{"formula": "ScGaGe2", "sg": "P4/mmm", "xc": "r2SCAN", "second-order elastic constant C11 [GPa]": 116, "second-order elastic constant C12 [GPa]": 70.7, "second-order elastic constant C13 [GPa]": 67.7, "second-order elastic constant C33 [GPa]": 123, "second-order elastic constant C44 [GPa]": 36.7, "second-order elastic constant C66 [GPa]": 33.4}
{"formula": "Ta3S5", "sg": "P1", "xc": "r2SCAN", "second-order elastic constant C45 [GPa]": -1.0, "second-order elastic constant C46 [GPa]": -0.6, "second-order elastic constant C56 [GPa]": 10.6}
{"formula": "SrTi3(BO3)4", "sg": "C2", "xc": "r2SCAN+U", "second-order elastic constant C46 [GPa]": -4.7}
{"formula": "Sr2CaPd4Sb3", "sg": "#115", "xc": "r2SCAN", "second-order elastic constant C11 [GPa]": 111, "second-order elastic constant C12 [GPa]": 39.8, "second-order elastic constant C13 [GPa]": 62.5, "second-order elastic constant C33 [GPa]": 98.1, "second-order elastic constant C44 [GPa]": 13.1, "second-order elastic constant C66 [GPa]": 28.0}
{"formula": "ordered Hf0.25Zr0.75O2", "sg": "#1", "xc": "r2SCAN", "second-order elastic constant C45 [GPa]": 0.6, "second-order elastic constant C46 [GPa]": 0.6, "second-order elastic constant C56 [GPa]": 1.2}
{"formula": "Ca2CuTaO6", "sg": "#11", "xc": "r2SCAN", "second-order elastic constant C44 [GPa]": 81.2, "second-order elastic constant C55 [GPa]": 61.5, "second-order elastic constant C66 [GPa]": 76.4, "second-order elastic constant C15 [GPa]": 61.3, "second-order elastic constant C25 [GPa]": -14.9, "second-order elastic constant C35 [GPa]": 48.3}
{"formula": "Ta2NiTe6", "sg": "#12", "xc": "r2SCAN+rVV10", "second-order elastic constant C44 [GPa]": 11.0, "second-order elastic constant C55 [GPa]": 11.4, "second-order elastic constant C66 [GPa]": 9.5, "second-order elastic constant C15 [GPa]": 4.9, "second-order elastic constant C25 [GPa]": 0.8, "second-order elastic constant C35 [GPa]": 5.4}
{"formula": "UAm6O12", "sg": "#148", "xc": "r2SCAN", "second-order elastic constant C15 [GPa]": 1.2}